First-principles data

1. BaZrPd2Sb2 (P-3m1), +3% biaxial strain in the (0001) plane, other dimensions held: PBEsol+DMFT linear specific heat coefficient γ 4.764 mJ/(mol K²)
2. Ru2GaAl (Fm-3m): PBEsol+DMFT linear specific heat coefficient γ 9.748 mJ/(mol K²)